DFT results

According to r2SCAN meta-GGA, eta-AuSn4 in No. 68 (under +3.6% shear between [001] and [100]) has a mean distance to the nearest neighbour of 2.885 Å, a shortest distance from Sn to its first shell of neighbours of 2.871 Å and a longest distance from Sn to its first shell of neighbours of 3.096 Å.